r²SCAN run on orthorhombic NbS5V (Pnma, #62) finished: enthalpy of formation = -0.66 eV per atom
r²SCAN shifted to the HSE06 gap run on triclinic AcMnO6Tl2 (P1, #1) finished: static index of refraction (electronic only) = 2.30, ion-clamped dielectric constant = 5.29, 589 nm refractive index = 2.42, optical anisotropy Δn in the long-wavelength limit = 0.140, Δn at 589 nm = 0.235, direct absorption edge (α = 1 μm⁻¹) = 1.68 eV
DD-RSH-CAM run on chalcopyrite AlAs2Ga, interstitial H atom finished: trap level Et − Ev (-1/+1) = 0.98 eV, trap depth Ec − Et (-1/+1) = 1.15 eV
r²SCAN+U run on Ca3Co2O7 (Cc) finished: ΔE to next VB (same spin) = 0.04 eV
r²SCAN+rVV10 run on monoclinic AsBa2GaGe (P2_1/m, #11) finished: B/G = 2.50, longitudinal acoustic velocity = 2.87 km s⁻¹, transverse sound velocity = 1.47 km s⁻¹, mean sound velocity vm = 1.65 km s⁻¹, Debye temperature = 153 K, minimum lattice thermal conductivity = 0.31 W/(m K)
r²SCAN run on monoclinic AgAs2GaP2Si2 (C2, #5) finished: enthalpy of formation = -0.19 eV per atom
BEEF-vdW run on tetragonal Ba2Ge4InPt2Sn (P4mm, #99) finished: DOS near EF (about ±0.4 eV) = 0.370 states/eV per atom
r²SCAN+rVV10 with HSE06 band edges run on monoclinic Mg3SSe2 (Cc, #9), S self-interstitial (remark: further charges may be stable) finished: photoluminescence linewidth at 300 K for recombination of a valence-band hole with the defect in charge state -2 = 0.48 eV
PBEsol run on tetragonal Ba2ClInO3 (P4/nmm, #129), (100) slab, 6.3-Å-thick slab finished: surface ionization potential = 4.51 eV
r²SCAN run on tetragonal In2Pd9Sn (P4/mmm, #123) finished: bare Drude plasma energy = 4.37 eV, lowest principal unscreened plasma frequency = 4.05 eV, −ε1/ε2 at 633 nm = 0.43, solar energy absorption of an opaque layer = 37 %, T_lum (film thickness 10 nm) = 19 %, spectral width of the indefinite-permittivity range = 0.00 eV
r²SCAN+rVV10 with HSE06 band edges run on SnSe(100) [Pnma] covered by hexagonal NbAu2(10-10) (remark: this method failed a lab check: a barrier's change between two metals on one substrate) finished: Schottky barrier to the conduction band = -0.169 eV, Schottky barrier to the valence band = 1.15 eV
r²SCAN run on tetragonal Co5Fe4 (I4/mmm, #139) finished: lightness in the CIE L*a*b* color space = 76, a* value = 3, b* (CIELAB color) = 1, CIE 1976 a,b chroma = 3
r²SCAN+rVV10 run on triclinic C13H7Cl3O2 (P-1, #2) finished: ∂Eg/∂p = -166 meV/GPa, computed band gap volume deformation potential = 1.52 eV, computed volume deformation potential of the minimum direct band gap = 1.49 eV, bulk modulus B = 9.2 GPa
r²SCAN run on cubic Pd2SnY (Fm-3m, #225), (110) slab, Pd2SnY termination above Pd2SnY finished: directionally averaged tensile surface stress = 2.8 N/m
r²SCAN+rVV10 run on monoclinic Bi2In2PSr2 (C2/m, #12) finished: C44 = 23.2 GPa, C55 = 21.7 GPa, C66 = 9.4 GPa, C15 = 14.2 GPa, C25 = -7.5 GPa, C35 = -6.5 GPa
PBEsol run on tetragonal Cs2F5NbO (I4mm, #107) finished: mean electronic dielectric constant ε∞ = 2.280, n_avg (long-wavelength limit, mean over directions) = 1.510, extraordinary minus ordinary refractive index = 0.040
r²SCAN+rVV10 run on hexagonal Bi2FeGd6 (P-62m, #189) finished: ⟨V_Bader⟩(Gd) = 23.7 Å3, ⟨V_Bader⟩(Fe) = 32.1 Å3, ⟨V_Bader⟩(Bi) = 41.3 Å3
r²SCAN run on SrPtF6 (P-31c) finished: NN Pt–F separation = 1.94 Å, NN Sr–F separation = 2.44 Å
r²SCAN+rVV10 run on TaMo2Te6 (C2/m) finished: ρλ figure of merit along the worst transport axis = 265 ×10⁻¹⁶ Ω m²
HSE06 run on orthorhombic FeLuO3 (Pnma, #62) finished: computed smallest direct gap = 3.68 eV, computed band-gap energy (incl. SOC) = 3.68 eV; vs experimental value: optical gap 2.06 eV (orthorhombic perovskite, powder, UV-visible absorbance)
r²SCAN run on Y3Cu4In7 (C2/m) finished: ρλ figure of merit along the worst transport axis = 31.3 ×10⁻¹⁶ Ω m²
PET-OMat-S (machine-learned potential) run on trigonal CoIr2Si6 (P-3m1, #164) finished: lowest optical-branch frequency at the BZ center (negative for an imaginary mode) = 67.42 cm⁻¹
HSE06 run on monoclinic AuO3V (Cm, #8) finished: computed band gap = 2.17 eV
r²SCAN run on Y3Sc2AlN6 (Cmmm) finished: hole effective mass (harmonic mean over directions) = 0.413 m_e
r²SCAN run on Sc6RuCu (I4/mmm) finished: NN Sc–Cu separation = 2.78 Å, NN Sc–Ru separation = 2.78 Å, nearest-neighbour Sc–Sc distance = 3.09 Å
r²SCAN+rVV10 shifted to the HSE06 gap run on RbAgGa2Cl8 (P-3) finished: direct absorption edge (α = 1 μm⁻¹) = 5.24 eV, computed absorption onset energy minus bandgap = 0.63 eV, direct absorption edge (α = 10 μm⁻¹) = 5.69 eV, direct-transition absorption coefficient α(589 nm) = 0.00 per μm, theoretical maximum power conversion efficiency of a 0.5 μm thick solar cell from direct absorption = 0.0 %
HSE06 with spin–orbit coupling run on AgMg2InSe4 (I-42m), holes finished: thermoelectric power (TEP) at 900 K with doping of 1e+18 per cubic centimetre = 749 μV K⁻¹, thermoelectric power (TEP) at 900 K with doping of 1e+19 per cubic centimetre = 551 μV K⁻¹, thermoelectric power (TEP) at 900 K with doping of 1e+20 per cubic centimetre = 355 μV K⁻¹, thermoelectric power (TEP) at 900 K with doping of 1e+21 per cubic centimetre = 176 μV K⁻¹
r²SCAN+rVV10 shifted to the HSE06 gap run on monoclinic BS4SbSn (P2_1, #4) finished: static index of refraction (electronic only) = 2.76, ion-clamped dielectric constant = 7.62, 589 nm refractive index = 3.06, optical anisotropy Δn in the long-wavelength limit = 0.369, Δn at 589 nm = 0.545, direct absorption edge (α = 1 μm⁻¹) = 2.60 eV
LDA run on cubic BH4Rb (F-43m, #216) finished: enthalpy of formation = -0.47 eV per atom; vs experimental value: BH4Rb (Fm-3m): formation enthalpy -246 kJ/mol (298 K)
optB88-vdW run on tetragonal GeHfO4 (P4/nbm, #125), neutral vacancy on the Ge sublattice, calculated in a cell of 48 atoms finished: total spin magnetic moment of the cell = 4 Bohr magnetons, largest local magnetic moment (spin contribution) = 0.747 Bohr magnetons
r²SCAN run on K5Li2PrF10 (Pnma) (remark: 4f levels left out) finished: energy above hull (E_hull) = 0.0 meV atom⁻¹, ρ = 3.27 g/cm³
r²SCAN+rVV10 run on C2/m NbAs2(001) on P-3m1 MgBe2N2(10-11) finished: shortest nearest-neighbour distance across the interface = 2.44 Å, interfacial dipole energy = 1.26 eV